[r2SCAN] Zr2Pd2InSb in I-42d: calculated spin-orbit-corrected direct band-gap energy = 0.53 eV
[r2SCAN+rVV10] BaAg2Te2 in P-3m1: calculated spin-orbit-corrected direct band-gap energy = 1.20 eV
[r2SCAN] Li3AuS2 in Ibam: calculated spin-orbit-corrected direct band-gap energy = 2.17 eV
[r2SCAN] La2YbS4 in I-42d: calculated spin-orbit-corrected direct band-gap energy = 0.12 eV
[r2SCAN] AcGaWO6 in P312: calculated spin-orbit-corrected direct band-gap energy = 3.07 eV
[r2SCAN+rVV10] SiTe2 in I-42d: calculated spin-orbit-corrected direct band-gap energy = 1.57 eV
[r2SCAN] Sr4RhTaO8 in Cmmm: calculated spin-orbit-corrected direct band-gap energy = 1.98 eV
[r2SCAN] LiTlCdO3 in P21/m: calculated spin-orbit-corrected direct band-gap energy = 0.66 eV
[r2SCAN+rVV10] Sr3TaAs3O in Pnma: calculated spin-orbit-corrected direct band-gap energy = 1.56 eV
[r2SCAN+rVV10] MgICl in C2/m: calculated spin-orbit-corrected direct band-gap energy = 4.28 eV
[r2SCAN+rVV10] Rb4P21I in Cmcm: calculated spin-orbit-corrected direct band-gap energy = 1.46 eV
[r2SCAN+rVV10] matlockite-type PbIF: calculated spin-orbit-corrected direct band-gap energy = 1.77 eV
[r2SCAN+rVV10] CsPbYI6 in P312: calculated spin-orbit-corrected direct band-gap energy = 2.70 eV
[r2SCAN] SrAcTcN4 in P21/m: calculated spin-orbit-corrected direct band-gap energy = 2.42 eV
[r2SCAN] CaBi2Ta2O9 in C2/m: calculated spin-orbit-corrected direct band-gap energy = 3.22 eV
[r2SCAN+rVV10] Zn3SbBr3 in Pm: calculated spin-orbit-corrected direct band-gap energy = 1.04 eV
[r2SCAN+rVV10] Pb4HgBr8 in C2/m: calculated spin-orbit-corrected direct band-gap energy = 1.73 eV
[r2SCAN] LiTlMgF6 in P42nm: calculated spin-orbit-corrected direct band-gap energy = 4.21 eV
[r2SCAN+rVV10] SbBr3 in Pnma: calculated spin-orbit-corrected direct band-gap energy = 3.27 eV
[r2SCAN+rVV10] Tl3YSb2Se6 in C2/m: calculated spin-orbit-corrected direct band-gap energy = 0.87 eV
[r2SCAN] RaZr2F10 in C2/c: calculated spin-orbit-corrected direct band-gap energy = 6.74 eV
[r2SCAN] BiAlO3 in Pmc21: calculated spin-orbit-corrected direct band-gap energy = 3.03 eV
[r2SCAN+rVV10] RbTl2YCl6 in R3: calculated spin-orbit-corrected direct band-gap energy = 4.37 eV
[r2SCAN] Rb2SrPa2O7 in I4/mmm: calculated spin-orbit-corrected direct band-gap energy = 3.18 eV